Simulation summary

CaCu6As2 in P4/mmm, neutral Cu-on-As antisite, 36-atom cell, from the pure elements / DFT-r2SCAN / E_form: 1.0 eV